{"formula": "B3 zinc monoxide", "xc": "PBE", "cell volume V (Z = 4) [Å³]": 98.56}
{"formula": "MgO₄Rb₂Sn", "sg": "No. 58", "xc": "r²SCAN+rVV10", "cell volume [Å³]": 227.7, "number of atoms in the cell": 16}